Zr2CN in C2/m / PET-OMAD-S (machine-learned potential) / unit-cell volume (Z = 4): 196.0 Å³